With r²SCAN, we obtain for LaSiBO₅ stillwellite in P3₁ a ΔE_f of -3.25 eV atom⁻¹.

Calculations on the 119Sn Mössbauer spectrum of half-Heusler MnPtSn in F-43m with r²SCAN yield a Sn IS vs. CaSnO₃ or SnO₂ of 1.61 mm/s and a Sn Mössbauer ΔE_Q of 0.00 mm/s.

Calculations on U₂AmO₆ in P2 with r2SCAN+U (remark: Two compounds that might be among its lowest competing phases, U5Am5O19 (structure by analogy, space group P1, with 29 atoms in its primitive cell) and U9AmO20 (structure by analogy, space group P-1, with 30 atoms in its primitive cell), went uncalculated, so the energy above the hull may be too low) yield an energy above the hull (EAH) of 21 meV/atom.

Calculations on Sc₄Pd₁₅Sn in P4/mmm with r²SCAN yield an interband contribution to ε_2 at 0.5 eV of 48, an interband contribution to ε_2 at 0.75 eV of 23, an interband contribution to ε_2 at 1 eV of 14, an interband contribution to ε_2 at 1.25 eV of 17, an interband contribution to ε_2 at 1.5 eV of 21 and an interband contribution to ε_2 at 2 eV of 25.

With r²SCAN, we obtain for YNi₂Si₂ in P4/nmm a volumetric mass density of 5.93 g/cm3, an energy above the convex hull of competing phases of -59 meV/atom, a cohesive energy per atom of 5.42 eV atom⁻¹ and a total DOS at the Fermi energy of 0.50 per eV per atom.

Calculations on substitutional Sb on the Si site at the TiSi(001)/Si(111) interface (1.95×10¹⁴ per cm²) with HSE (remark: the contact is strongly strained; an idealized interface; the same calculation in r2SCAN failed its lab check) yield an interface segregation energy E_seg with respect to bulk Si of -1.01 eV, an interface segregation energy with respect to a bulk-like site in TiSi of -1.06 eV and a transfer energy from bulk Si to bulk TiSi of 0.05 eV.

Calculations on In4GeSb2Te in I-42m with PBEsol+D3(BJ) yield a calculated electronic band gap of 0.00 eV.

With HSE, we obtain for KSrMnBr₅ in C2/c a calculated minimum direct band gap of 4.96 eV.

Calculations on C₂₀H₁₄CdN₁₆S₂ in P1̄ with r2SCAN+rVV10 yield an average partial charge on cadmium by Bader partitioning of 1.37 e, an average partial charge on carbon by Bader partitioning of 0.67 e, an average partial charge on nitrogen by Bader partitioning of -1.08 e, an average partial charge on hydrogen by Bader partitioning of 0.16 e and an average partial charge on sulfur by Bader partitioning of 0.14 e.

Calculations on ErHBr2 in R3m with r2SCAN+rVV10 yield a NN Er–H separation of 2.17 Å and a NN Er–Br separation of 2.88 Å.

With r²SCAN, we obtain for amorphous Si52Y29K13Ca6 oxide (remark: a learned potential made the glass) an ε(0) of 8.555.

With r²SCAN, we obtain for BaRaCaWO₆ in F4̄3m a static dielectric constant of 28.1.